Calculated properties

MACE-MPA-0 (machine-learned potential) run on BrClLi2 (P4/mmm) finished: unit cell volume = 76.76 Å³, number of atoms in the cell = 4
PET-OMat-S (machine-learned potential) run on Ir3PtSc4 (I4/mmm) finished: cell volume V = 274.2 Å³, number of formula units Z = 2, volume per atom = 17.14 Å³
r²SCAN+rVV10 run on Hg3SeTe2 (P3m1) finished: volume of the unit cell (Z = 1) = 198.2 Å³
SevenNet-0 (machine-learned potential) run on MgHfSi2O7 (C2) finished: volume of the unit cell (22 atoms) = 258.6 Å³, volume per atom = 11.75 Å³
r²SCAN+rVV10 run on AgBiSe4Sr2 (Cmmm) finished: unit cell volume = 442.9 Å³, number of formula units Z = 2, volume per atom = 27.68 Å³
r²SCAN+rVV10 run on As4Pt4Y3 (Immm) finished: conventional cell volume (22 atoms) = 428.2 Å³, volume per atom = 19.47 Å³
PET-OMat-S (machine-learned potential) run on Hg8STe7 (Pmmm) finished: unit cell volume = 454.0 Å³, number of atoms in the cell = 16
r²SCAN+rVV10 run on KP (P2_12_12_1) finished: unit-cell volume = 435.2 Å³, number of formula units Z = 8
PET-OMat-S+D3(BJ) (machine-learned potential) run on NiPtSi2Ti2 (R3m) finished: volume of the unit cell (hexagonal axes) = 275.4 Å³, number of atoms in the cell = 18, volume per atom = 15.30 Å³
r2SCAN run on Cd2WMoO8 (I-4) finished: conventional cell volume = 298.8 Å³, number of formula units Z = 2
r²SCAN+U run on orthorhombic perovskite FeO3Ti finished: volume of the unit cell = 202.8 Å³, number of formula units Z = 4, volume per atom = 10.14 Å³
PBEsol run on SnSi9 (Imm2) finished: unit cell volume = 424.8 Å³, number of formula units Z = 2
r2SCAN run on BeLuPt2Si (P4/nmm) finished: cell volume = 157.3 Å³, number of formula units Z = 2
r²SCAN+D4 run on ClIr2La4 (R-3m) finished: conventional cell volume (hexagonal axes) = 651.2 Å³, number of atoms in the cell = 21
PBE run on La2NiO4 (Fmmm) finished: unit cell volume (28 atoms) = 379.5 Å³
PBEsol0 run on AgBSSe (Cc) finished: unit cell volume (16 atoms) = 333.5 Å³
PBEsol run on Sb2SnZn2 (I4cm) finished: unit-cell volume = 491.9 Å³, number of atoms in the cell = 20
PBEsol run on HRh2 (P-4m2) finished: unit cell volume = 30.63 Å³, number of atoms in the cell = 3, volume per atom = 10.21 Å³
PBEsol run on MgAgGaTe3 (Cm) finished: unit cell volume (Z = 2) = 373.1 Å³
HSEsol run on ZrHfNiSi3 (Amm2) finished: cell volume V = 190.3 Å³, number of formula units Z = 2
r2SCAN run on CdHg2ZnTe4 (Amm2) finished: conventional cell volume = 537.5 Å³, number of formula units Z = 2, volume per atom = 33.60 Å³
HSE06 run on BiRhSe (P2_13) finished: unit cell volume = 249.1 Å³, number of atoms in the cell = 12, volume per atom = 20.76 Å³
rev-vdW-DF2 run on GaTe (F-43m) finished: conventional cell volume = 284.3 Å³, number of formula units Z = 4, volume per atom = 35.53 Å³
r²SCAN+rVV10 run on CsBi(SO4)2 (P-3) finished: volume of the conventional unit cell = 199.8 Å³, number of atoms in the cell = 12
HSE06+D3 run on BiCo2GaO5 (Cmcm) finished: unit cell volume = 387.7 Å³, number of formula units Z = 4
MACE-MPA-0+D3(BJ) (machine-learned potential) run on SSb2Se2 (Pnma) finished: volume of the unit cell = 529.5 Å³, number of formula units Z = 4
r²SCAN+rVV10 run on Au2HgS3SeSn (Cm) finished: cell volume V (16 atoms) = 395.7 Å³, volume per atom = 24.73 Å³
r²SCAN+rVV10 run on CdCs2P2Zn (Ibam) finished: unit-cell volume = 657.1 Å³, number of formula units Z = 4, volume per atom = 27.38 Å³
r2SCAN run on Sr4FeRh2O9 (P321) finished: cell volume = 643.2 Å³, number of formula units Z = 3, volume per atom = 13.40 Å³
r2SCAN run on orthorhombic N2SnZn (Pna2_1) finished: volume of the conventional unit cell (Z = 4) = 216.2 Å³, volume per atom = 13.51 Å³
r²SCAN+U run on LiMnCrO4 (P3121) finished: unit-cell volume (42 atoms) = 412.9 Å³
r2SCAN run on B4MgMo (Cmmm) finished: unit cell volume = 233.5 Å³, number of atoms in the cell = 24